Fe15GaGe4 (R-3m); r²SCAN; mass that the first step takes up as S 2.7 %